Computed values

At the r²SCAN and r²SCAN+rVV10 level, ZnGaAlTe4 (I-4, #82) shows a largest linear electro-optic coefficient of 5.11 pm/V, a maximum n³r of 122 pm/V and a largest n³r divided by the dielectric constant along the field of 11.4 pm/V. At the DFT-r2SCAN level, Nb4GeC2 (Cmcm, #63) shows an Im ε_inter at ħω = 3 eV of 14 and an Im ε_inter at ħω = 5 eV of 11. At the LAK level, HfGe2SiO8 (Cmmm) (remark: doubtful: it includes the strain energy of another functional's geometry) shows an E_form of -2.55 eV/atom. According to r²SCAN+rVV10, TaNbCS2 (P3m1, #156) has an electronic density of states N(E_F) with SO coupling of 0.28 per eV per atom and an atomization energy per atom with SOC of 6.75 eV/atom. At the DFT-r2SCAN level, CeAgPa2O8 (F222, #22) shows an E_hull of 19 meV atom⁻¹, an E_coh per atom of 6.71 eV/atom, a mass per unit volume of 8.81 g/cc and a formation energy E_f calculated with spin–orbit coupling (SOC) of -3.199 eV/atom. At the DFT-r2SCAN level, Nb2NiSe4 (C2/m, #12) shows a modulus of the niobium nuclear quadrupole coupling e²Qq/h of 18.0 MHz and a highest nuclear quadrupole resonance frequency of niobium of 2.80 MHz. According to r²SCAN+rVV10, C10H13O11Pr (P-1, #2) (remark: 4f levels left out) has an E_hull of 122 meV atom⁻¹ and a mass per unit volume of 2.28 g/cc. According to DFT-PBEsol, RaPdBr6 (R-3m, #166) has a lowest zone-centre optic mode frequency (negative when imaginary) of -30.36 cm⁻¹. At the DFT-r2SCAN level, SrCu9Au4 (P-31m, #162) shows a B_0 of 87 GPa. At the PBEsol+DMFT level, YRu3B2 (P6/mmm, #191) shows a maximum dynamically screened moment of a d shell in the paramagnetic state of 0.091 Bohr magnetons, a largest instantaneous d-shell magnetic moment of 1.504 Bohr magnetons and a quasiparticle mass enhancement of 1.183. At the DFT-r2SCAN level, LaIrAs2 (Cmcm, #63) shows a modulus of rigidity of 47.9 GPa, a modulus of elasticity of 126 GPa, a Poisson ratio (ν) of 0.32, a mass per unit volume of 9.53 g/cc, a K of 117 GPa and a Ranganathan–Ostoja-Starzewski anisotropy index of 0.18. At the DFT-HSE06 level, the (11-20) surface of Hg2ZnSTe2 (P3m1, #156) (4.4 Å film) shows a surface electron affinity (EA) of 3.48 eV. At the DFT-r2SCAN level, TiIr2Pd (P4/mmm, #123) shows a modulus of rigidity of 160 GPa, a modulus of elasticity of 403 GPa, a Poisson ratio (ν) of 0.26, a mass per unit volume of 15.6 g/cc, a K of 279 GPa and a Ranganathan–Ostoja-Starzewski anisotropy index of 0.42. According to DFT-HSE06, PdIr2F9 (P-1, #2) has a calculated direct gap E_g^dir of 0.70 eV. At the r²SCAN+DMFT at 600 K with a fixed double counting level, HoCr6Ge4C (R-3m) (double counting: fixed, bands: r2scan, kelvin: 600) shows a relative change in ρ at one-tenth of the assumed scattering rate of 11 % and an electronic thermal conductivity κ_e in the paramagnetic state at 600 K from DMFT of 10.5 W/m-K. At the r²SCAN+rVV10 with HSE06 band edges level, MoS2 on GeS (remark: this method failed a lab check: barrier for holes) shows a VBO (GeS − MoS2) of 0.677 eV. At the r²SCAN+rVV10 with HSE06 band edges level, a vacant Hf site (VHf) in HfI4 (C2/c, #15) shows an ε(2-/-) − E_v of 1.68 eV and an E_c − ε(2-/-) of 1.18 eV. At the r²SCAN+rVV10 level, C17H15BrN2O2 (P-1, #2) shows an E_hull of 244 meV atom⁻¹, an E_coh per atom of 5.04 eV/atom and a mass per unit volume of 1.61 g/cc. According to SCAN+rVV10, the (100) surface of Fr4RbBr5 (Immm, #71) (10.2 Å film) has a surface electron affinity (EA) of 1.48 eV. According to r²SCAN+rVV10 with HSE06 band edges, interstitial Ga in InGa2As3 (Cc) (in the growth that favours it most) (remark: further charges may be stable) has an E_form (E_F at midgap) of 2.46 eV. At the DFT-r2SCAN level, Cs3HgF6 (P2_1/c, #14) shows an E_form of -2.33 eV/atom. According to SevenNet-0 (machine-learned potential), SrMg4InPd2 (Immm, #71) (remark: doubtful: the cell and its end members may not have kept one structure) has a SrMg5Pd2–SrIn5Pd2 mixing energy (Immm endmembers as reference) of -18.33 meV atom⁻¹. At the r²SCAN+rVV10 with HSE06 band edges level, P-1 Bi4O7(010) on R-3m RbDyS2(0001) (remark: 4f levels left out) shows a VBO (Bi4O7 − RbDyS2) of -0.35 eV and a CBO (Bi4O7 − RbDyS2) of -1.40 eV. At the DFT-r2SCAN level, a hole trapped by its own lattice distortion in ordered Ga0.75Al0.25N (P-43m, #215) (remark: no self-trapped carrier was found) shows a self-trapping energy of 0.00 eV.